Calculated properties

MgNiPt2 (space group P4/mmm)
functional: DFT-r2SCAN
total DOS at the Fermi energy calculated with SOC: 0.60 per eV per atom
cohesive energy including spin-orbit coupling: 4.64 eV per atom

monoclinic NbTa<sub>2</sub>W<sub>3</sub> (space group P2/m)
functional: DFT-PBEsol
electronic density of states near the Fermi level (within about 0.2 eV): 0.716 states/eV per atom
Voigt–Reuss–Hill shear modulus: 81.80 GPa
modulus of elasticity (Hill average): 222.0 GPa
Drude plasma energy ħω_p averaged over directions: 7.431 eV
direction-averaged ρλ: 7.095 10⁻¹⁶ Ω m²
ν (Hill average): 0.357

cubic Fr<sub>2</sub>AgAmCl<sub>6</sub> (space group Fm-3m)
functional: r2SCAN+rVV10
ΔE<sub>f</sub>: -2.1 eV per atom

tetragonal ScTiRh (space group P4/nmm)
functional: DFT-r2SCAN
calculated band-gap energy: 0.0 eV

olivine LiInGeO<sub>4</sub>, electrons
functional: r2SCAN + spin-orbit coupling
highest power factor normalised by the relaxation time at 600 K: 6.7 ×10¹⁰ W/(m K² s)
highest power factor normalised by the relaxation time at 900 K: 12 ×10¹⁰ W/(m K² s)

cubic CaRu<sub>4</sub>P<sub>12</sub> (space group Im-3)
functional: DFT-r2SCAN
per-atom electron population of the occupied Ru(4d) states: 7.5
DOS-weighted average of E − E<sub>F</sub> over occupied Ru 4d states: -2.10 eV
per-atom electron population of the occupied P(3p) states: 3.4
DOS-weighted average of E − E<sub>F</sub> over occupied P 3p states: -3.69 eV

monoclinic AgInSeS (space group Pc), SL with (m, n) = (2, 2)
functional: DFT-r2SCAN
volume per atom: 26 Å3/atom

cubic ZnTe(100)/cubic PbTiO<sub>3</sub>(100) interface
functional: r2SCAN+rVV10 with HSE06 band edges
valence band offset ΔE<sub>v</sub> (positive if lower in PbTiO<sub>3</sub>): 2.06 eV
conduction band offset ΔE<sub>c</sub> (positive if lower in PbTiO<sub>3</sub>): 1.39 eV

monoclinic MnN<sub>2</sub>F<sub>4</sub> (space group C2/m)
functional: r2SCAN+U+rVV10
valence band effective density of states N<sub>v</sub> at room temperature: 3.6e+20 per cm³
spacing between the uppermost valence band and the next one of like spin: 0.08 eV
splitting between the highest spin-up and highest spin-down valence states: 0.45 eV

tetragonal Co<sub>2</sub>MnGa (space group P4/mmm), initially P4/mmm, polymorph 1
functional: PBEsol+DMFT
largest persistent d-electron local moment in the paramagnet: 3.411 μB
largest instantaneous d-electron local moment: 3.602 μB

ZrCo2Ga3 (space group P6/mmm)
functional: DFT-r2SCAN
unscreened Drude plasma energy: 2.05 eV
smallest principal Drude plasma energy ħω_p: 1.62 eV
position of the lowest plasmon resonance: 16.34 eV
solar-weighted absorptance of an optically thick sample: 47 %
T<sub>vis</sub> of a 10 nm film: 29 %
width of the photon-energy range with hyperbolic dispersion: 0.00 eV

AlSb (aluminum antimonide)
functional: Boltzmann equation in r2SCAN
off-diagonal share of the lattice thermal conductivity at room temperature from r2SCAN Boltzmann transport: 0.41 %
highest-to-lowest directional ratio of lattice thermal conductivity κ<sub>l</sub> at room temperature obtained by solving the BTE with r2SCAN force constants: 1.00
smallest principal value of the lattice thermal conductivity tensor at room temperature from the Boltzmann transport equation with r²SCAN: 61.35 W/m-K
average relative linewidth ⟨Γ/ω⟩ at room temperature from the r2SCAN phonon Boltzmann equation: 0.17 %
Tr(κ<sub>L</sub>)/3 at room temperature from DFT (r2SCAN) and the Boltzmann transport equation: 61.35 W/m-K
observed: thermal conductivity = 60 W/(m K) (298 K, undoped)

rhombohedral Y<sub>8</sub>GeSe<sub>4</sub>S<sub>3</sub> (space group R-3m)
functional: DFT-r2SCAN
EFG tensor eigenvalue V<sub>zz</sub> for Ge: -0.12 ×10²¹ V/m²
asymmetry parameter of the electric field gradient at Ge: 0.00
unsigned quadrupole coupling constant (QCC) of Ge: 0.554 MHz
highest nuclear quadrupole resonance frequency of germanium: 0.092 MHz
EFG tensor eigenvalue V<sub>zz</sub> for S: -0.84 ×10²¹ V/m²
asymmetry parameter of the electric field gradient at S: 0.17

cubic TaNiAgAl (space group F-43m)
functional: DFT-PBEsol
electronic density of states near the Fermi level (within about 0.2 eV): 0.527 states/eV per atom
average Fermi velocity: 4.417 10⁵ m/s

monoclinic Mg<sub>8</sub>PdAu<sub>2</sub> (space group C2/m)
functional: DFT-r2SCAN
stiffness coefficient c<sub>46</sub>: 3.0 GPa

tetragonal Sr<sub>2</sub>Pd<sub>4</sub>InBi<sub>3</sub> (space group P-4m2)
functional: r2SCAN+rVV10
bulk resistivity times mean free path along the axis where the product is largest: 30.3 ×10⁻¹⁶ Ω m²